Ba5Al5Sn (P-6m2), (10-11) surface, terminated by Ba (out of BaAl) over a half layer of Ba and Al3Sn and, on the other side, terminated by a half layer of Ba over Al (out of BaAl) and BaAl
functional: r²SCAN
mean surface energy: 0.66 J/m²
mean tensile surface stress averaged over directions: 0.8 N/m

Ba3Bi4O12 (Im-3m), (110) surface, terminated by BaBi2O2 over 4 O and, on the other side, terminated by 4 O over O
functional: r²SCAN
mean surface energy: 1.24 J/m²
mean tensile surface stress averaged over directions: -0.1 N/m

Mg10Ir19B16 (I-43m), (211) surface, ending in 2 B over Mg6Ir2 and, on the other side, ending in B over B and Mg2Ir2
functional: r²SCAN
mean surface energy: 1.93 J/m²
mean tensile surface stress averaged over directions: 1.1 N/m

Gd2Cu2Cd (P4/mbm), (110) surface, terminated by 2 Cd over Gd and, on the other side, terminated by Gd over Cu
functional: r²SCAN
mean surface energy: 1.22 J/m²
mean tensile surface stress averaged over directions: 0.4 N/m

ordered HgTe0.5S0.5 (P-4m2), (001) surface, terminated by a half layer of Hg over S and, on the other side, terminated by a half layer of Hg over Te
functional: r2SCAN+rVV10
mean surface energy: 0.24 J/m²
mean tensile surface stress averaged over directions: 0.2 N/m

CrNi2Ir (I-4m2), (001) surface, terminated by NiIr over CrNi and, on the other side, terminated by CrNi over NiIr
functional: r²SCAN
mean surface energy: 2.75 J/m²
mean tensile surface stress averaged over directions: 1.8 N/m

AgCuIn2Te4 (I-4), (101) surface, ending in Te over In and Te and, on the other side, ending in Cu over Te and Ag
functional: r2SCAN+rVV10
mean surface energy: 0.46 J/m²
mean tensile surface stress averaged over directions: 0.3 N/m

BaFe2Al9 (P6/mmm), (0001) surface, terminated by BaFe2Al3 over 6 Al and, on the other side, terminated by 6 Al over BaFe2Al3
functional: r²SCAN
mean surface energy: 1.41 J/m²
mean tensile surface stress averaged over directions: 0.6 N/m

Y3Pd5 (Cmcm), (001) surface, terminated by Pd over 2 Y and, on the other side, terminated by YPd3 over Pd
functional: r²SCAN
mean surface energy: 1.25 J/m²
mean tensile surface stress averaged over directions: 1.5 N/m

HfNiCuSi2 (I-4m2), (001) surface, terminated by a half layer of Si over Hf and, on the other side, terminated by a half layer of Si over NiCu
functional: r²SCAN
mean surface energy: 2.02 J/m²
mean tensile surface stress averaged over directions: 2.0 N/m

Sc8Se (P-62m), (11-20) surface, terminated by 2 Sc over Sc and, on the other side, terminated by Sc over Sc2Se
functional: r²SCAN
mean surface energy: 1.25 J/m²
mean tensile surface stress averaged over directions: 0.7 N/m

Bi5Ti2O12 (C2/m), (001) surface, terminated by Bi over 2 O, Bi and 2 O and, on the other side, terminated by BiO2 over 2 O
functional: r²SCAN
mean surface energy: 0.30 J/m²
mean tensile surface stress averaged over directions: 0.9 N/m

ErCo2Si2 (I4/mmm), (001) surface, terminated by Si over 2 Co and, on the other side, terminated by Er over Si
functional: r²SCAN
mean surface energy: 1.90 J/m²
mean tensile surface stress averaged over directions: 0.2 N/m

Ba4Ir3TaO12 (R-3m), (10-11) surface, terminated by BaO over 2 O and Ta and, on the other side, terminated by BaO over 2 O
functional: r²SCAN
mean surface energy: 1.47 J/m²
mean tensile surface stress averaged over directions: -0.3 N/m

SrPtSbO6 (P312), (10-10) surface, ending in half a plane of SrO2 over Pt and, on the other side, ending in half a plane of SrO2 over Sb
functional: r²SCAN
mean surface energy: 1.30 J/m²
mean tensile surface stress averaged over directions: -0.1 N/m

Cu3AsSe3S (Cm), (110) surface, terminated by a half layer of Cu over Se and Cu
functional: r²SCAN
mean surface energy: 0.38 J/m²
mean tensile surface stress averaged over directions: -0.1 N/m

BaRh2 (Fd-3m), (111) surface, terminated by Rh over Ba and, on the other side, terminated by Ba over 3 Rh
functional: r²SCAN
mean surface energy: 0.86 J/m²
mean tensile surface stress averaged over directions: 2.3 N/m

KVP2S7 (C2), (021) surface, terminated by S over S and V and, on the other side, terminated by S over S and P
functional: r²SCAN
mean surface energy: 0.24 J/m²
empty surface states below conduction bottom: 0.42 eV
mean tensile surface stress averaged over directions: 0.1 N/m

Ti3CrC2As2 (P3m1), (10-12) surface, terminated by Ti over TiAs and, on the other side, terminated by Cr over TiAs
functional: r²SCAN
mean surface energy: 1.72 J/m²
mean tensile surface stress averaged over directions: 2.6 N/m

Gd3ZnO (Pm-3m), (111) surface, ending in half a plane of O over Gd3Zn
functional: r²SCAN
mean surface energy: 1.00 J/m²
mean tensile surface stress averaged over directions: 0.2 N/m

CaCu5-type LaCu5, (10-10) surface, terminated by Cu over 2 Cu and, on the other side, terminated by LaCu over Cu
functional: r²SCAN
mean surface energy: 1.22 J/m²
mean tensile surface stress averaged over directions: 1.7 N/m

Pd3CuAl4 (R3), (01-12) surface, terminated by Pd (out of PdAl) over Al, Al, PdAl and Pd and, on the other side, terminated by Al (out of PdAl) over Cu
functional: r²SCAN
mean surface energy: 1.79 J/m²
mean tensile surface stress averaged over directions: 1.2 N/m

V3MoS8 (Cm), (100) surface, terminated by 2 S over VMo and, on the other side, terminated by 2 S over 2 V
functional: r2SCAN+rVV10
mean surface energy: 0.19 J/m²
cleavage energy: 24.3 meV/Å²
mean tensile surface stress averaged over directions: 0.1 N/m

Ba4RhO6 (R-3c), (10-11) surface, ending in half a plane of Ba over 2 O and, on the other side, ending in half a plane of Ba over O
functional: r²SCAN
remark: The ionisation energy lies outside the usual range, so it may be wrong
mean surface energy: 0.95 J/m²
mean tensile surface stress averaged over directions: 0.1 N/m